DFT results

TaMnP (P-62m) by r2SCAN meta-GGA → formation energy from the elements -0.75 eV atom⁻¹